crystal & space group & case & functional & magnetic moment per atom [μB per atom] \\
\hline
OsHBr6 & C2/m & at 2 GPa & r²SCAN+D3(BJ) & 0.00 \\
rock-salt HgTe & - & - & r²SCAN+rVV10 & 0.00 \\
Hf$_{6}$CN$_{2}$ & P4$_{2}$/mnm & - & r2SCAN & 0.00 \\
Ta8W7Au6 & Fmmm & - & r2SCAN & 0.00 \\